First-principles data

With r2SCAN meta-GGA, we obtain for Sc5Nb2O12 [C2/m] a mean distance between the Sc site and its first-shell neighbors of 2.215 Å.